First-principles data

r²SCAN+D3(BJ) run on RuO4 [C2/c], ε_[100] = +1.5%, uniaxial finished: d_max from Ru to its first coordination shell = 1.689 Å, ⟨ε⊥⟩ = -0.320 %
DFT-r2SCAN run on Ta2NbWRu2 [Cmmm], ε_[001] = -1.5%, uniaxial finished: d_max from Ru to its first coordination shell = 3.231 Å, ⟨ε⊥⟩ = 0.489 %